Compound	Symmetry	Functional	Result
Li1 Mg2 Tl5	No. 123	r2SCAN	unit cell volume (Z = 1) 199.4 Å³
I3 La1	No. 148	PBE+D3(BJ)	volume of the conventional unit cell (hexagonal axes) 1108 Å³; number of formula units Z 6; volume per atom 46.17 Å³
In3 Ru6 Ta2 Zr1	No. 65	PBEsol	cell volume V 384.8 Å³; number of formula units Z 2
CaCdZnN2	P3m1	r2SCAN	unit cell volume (5 atoms) 70.15 Å³
BaB4O7	Pmn21	r2SCAN	unit cell volume 212.9 Å³; number of formula units Z 2
Ag2 Se1	No. 155	PBE	cell volume V (hexagonal axes, 54 atoms) 1980 Å³
HfZrTiSe6	R3	rev-vdW-DF2	unit-cell volume (hexagonal axes, 27 atoms) 657.2 Å³; volume per atom 24.34 Å³
As4 S1 Te2	No. 166	rVV10	cell volume V (hexagonal axes) 540.8 Å³; number of formula units Z 3
Pd1 Sc2 Zn1	No. 123	MACE-MPA-0 (machine-learned potential)	conventional cell volume 73.53 Å³; number of formula units Z 1
V4Fe3CoPt2Ni6	C2	MACE-MPA-0 (machine-learned potential)	unit cell volume 391.8 Å³; number of atoms in the cell 32
Al1 Hf3 In2 Pd1 Pt2	No. 38	r2SCAN	unit cell volume 334.1 Å³; number of formula units Z 2
Al4 Cu1	No. 166	PET-OMat-S (machine-learned potential)	volume of the conventional unit cell (hexagonal axes) 228.9 Å³; number of formula units Z 3; volume per atom 15.26 Å³
La1 Nb1 O6 Sr2	No. 148	r2SCAN	volume of the unit cell (hexagonal axes, Z = 3) 457.4 Å³
hexagonal HfRuP	-	PET-OMat-S (machine-learned potential)	unit-cell volume (Z = 3) 135.5 Å³; volume per atom 15.05 Å³
Ca6 S5	No. 12	PBEsol	unit cell volume 531.7 Å³; number of formula units Z 2
Al1 Ga1 In3 Sb5	No. 6	PBE	volume of the conventional unit cell 678.7 Å³; number of formula units Z 2
La1 Sr1	No. 13	r2SCAN	unit cell volume (4 atoms) 185.6 Å³
In3 La1	No. 221	PBE	cell volume V 109.8 Å³; number of atoms in the cell 4; volume per atom 27.45 Å³
Al1 Ge1 Pt2 Sr1	No. 129	r2SCAN	cell volume 196.7 Å³; number of atoms in the cell 10
Re4BC	P-6m2	r2SCAN	cell volume V (6 atoms) 70.38 Å³
Al2 Ga2 P3 Sb1	No. 35	PET-OMAD-S (machine-learned potential)	unit-cell volume (16 atoms) 355.1 Å³
cubic spinel ZnGa<sub>2</sub>O<sub>4</sub>	-	MACE-MPA-0 (machine-learned potential)	unit cell volume (56 atoms) 605.6 Å³
Be1 Cd2 Hg1 Te4	No. 121	PBE0	conventional cell volume 502.5 Å³; number of formula units Z 2
Ag1 Pd4 Sr1	No. 216	BLYP	volume of the conventional unit cell 484.7 Å³; number of formula units Z 4